Computed values

1. hexagonal mercuric oxide: r²SCAN+D3(BJ) (remark: without LO-TO splitting) highest-frequency Γ mode without LO–TO splitting 575 cm-1
2. BaCs$_{2}$S$_{4}$Sn$_{2}$ [C2/m, #12]: DFT-PBEsol (remark: without LO-TO splitting) highest-frequency Γ mode without LO–TO splitting 287 cm-1
3. MgCd4O5 [I-4]: SevenNet-l3i5 (machine-learned potential) (remark: without LO-TO splitting) highest-frequency Γ mode without LO–TO splitting 480 cm-1
4. H$_{6}$RuSrZn [R3m, #160]: DFT-HSE06 (remark: without LO-TO splitting) highest-frequency Γ mode without LO–TO splitting 1944 cm-1
5. KLiSeO4 [F-43m]: DFT-PBEsol (remark: without LO-TO splitting) highest-frequency Γ mode without LO–TO splitting 903 cm-1
6. Cl$_{6}$Cs$_{2}$NaTi [Fm-3m, #225]: DFT-PBEsol (remark: without LO-TO splitting) highest-frequency Γ mode without LO–TO splitting 301 cm-1
7. P$_{2}$Se [P2$_{1}$/m, #11]: DFT (LDA) (remark: without LO-TO splitting) highest-frequency Γ mode without LO–TO splitting 450 cm-1
8. Cu5Sn [C2]: PET-OMAD-S (machine-learned potential) (remark: without LO-TO splitting) highest-frequency Γ mode without LO–TO splitting 233 cm-1
9. nickel monoaluminide [Pmmn, #59]: PET-MAD-S 1.6 (machine-learned potential) (remark: without LO-TO splitting) highest-frequency Γ mode without LO–TO splitting 365 cm-1
10. SbSc$_{2}$Te [R-3m, #166]: PET-MAD-S 1.6 (machine-learned potential) (remark: without LO-TO splitting) highest-frequency Γ mode without LO–TO splitting 204 cm-1
11. wolframite-type scandium niobate [P2/c, #13]: DFT-r2SCAN (remark: without LO-TO splitting) highest-frequency Γ mode without LO–TO splitting 821 cm-1
12. Cr$_{3}$FeMo$_{2}$ [R-3m, #166]: MACE-MPA-0 (machine-learned potential) (remark: without LO-TO splitting) highest-frequency Γ mode without LO–TO splitting 206 cm-1